Crystal; Space group; System; Method; Result
Co2FeAl; Fm-3m; neutral Co vacancy, Co-rich; r²SCAN; "formation energy without structural relaxation 2.16 eV; change in net magnetic moment -1.6 μB"
ZnCuFe; I4mm, #107; -; r²SCAN; "bare conduction-electron plasma energy Ep 7.03 eV; first (lowest) plasmon energy 12.71 eV; localized surface plasmon resonance quality factor −ε1/ε2 at 633 nm 0.76; solar absorptance αs (opaque) 32 %; visible light transmission (VLT) through a 10 nm film 40 %; hyperbolic bandwidth 0.00 eV"
Pt₃Pd₄Co; C2/m, #12; -; r²SCAN; "net magnetization 0.45 T; degree of spin polarisation at the Fermi energy -39 %"
AlAsTe; P2₁3, #198; -; r²SCAN; calculated Eg 0.68 eV
Mo₄NbW; P-3m1, #164; -; GGA-PBEsol; cell volume per atom 15.7 A^3/atom
Pd6AuAs; C2/m; -; r²SCAN; "lightness (L*) 81; colour parameter a* 1; b* (CIELAB color) 6; C* 6"
Ga₆YCa; Pmm2, #25; -; r²SCAN; calculated Eg 0.00 eV
Ge₄Se₉; Pca2₁, #29; -; HSE; calculated Eg 2.32 eV
Zn3Sb2; P-421m; -; r²SCAN; "lightness (L*) 77; colour parameter a* -2; b* (CIELAB color) -3; C* 3"
In₂MnO₅; Pnma, #62; -; r2SCAN+U; "maximum sphere-projected spin moment 2.54 μB; energy of the most stable non-altermagnetic spin configuration with respect to the most stable altermagnetic one -3.5 meV per magnetic atom"
Ga₃RhHf₄; Pmm2, #25; -; r²SCAN; calculated Eg 0.00 eV
Zn3BeSe4; P-43m; -; r²SCAN; net magnetic moment μ 0.00 μ_B/atom